| Compound | Space group | Functional | Result |
|---|---|---|---|
| tetragonal HfZnBi | I4/mmm, tetragonal | GGA-PBEsol | unit cell volume (Z = 4) 260.9 Å³ |
| tetragonal Ca2CuInS4 | I-42m, tetragonal | vdW-DF | unit cell volume (Z = 2) 446.6 Å³ |
| PbSb2O6-type calcium metaantimonate | - | r2SCAN+rVV10 | unit cell volume (9 atoms) 118.8 Å³ |
| tetragonal MoPt3Zn2 | P4/mmm, tetragonal | r2SCAN+SOC | unit cell volume (6 atoms) 86.96 Å³ |
| Li2BaSi2 | I4/mmm | r2SCAN meta-GGA | unit cell volume (Z = 2) 223.5 Å³ |
| orthorhombic Sr3TaN3 | Cmcm, orthorhombic | vdW-DF2 | unit cell volume 595.4 Å³; number of atoms in the cell 28; volume per atom 21.26 Å³ |
| Ti3AlC2 | P63/mmc | PET-MAD-S 1.6 (machine-learned potential) | unit cell volume 153.2 Å³; number of formula units Z 2 |
| Ca3Cu8 | Im-3m | GGA-PBEsol | unit cell volume (Z = 4) 719.5 Å³ |
| orthorhombic WReAlSi3 | Amm2, orthorhombic | r2SCAN meta-GGA | unit cell volume 161.2 Å³; number of formula units Z 2 |
| tetragonal MgCdZn2O4 | I-42m, tetragonal | HSE06 hybrid DFT | unit cell volume 205.8 Å³; number of formula units Z 2 |
| orthorhombic Li5MnN2 | Pmmm, orthorhombic | r2SCAN meta-GGA | unit cell volume 89.04 Å³; number of atoms in the cell 8 |
| cubic La3In5O12 | Ia-3d, cubic | r2SCAN+rVV10 | unit cell volume 2365 Å³; number of formula units Z 8 |